[PBEsol] Ga₂Al₂BAs₅ (R3m), -3.6% strain along the [0001] axis, no transverse cell relaxation: calculated band gap = 0.2 eV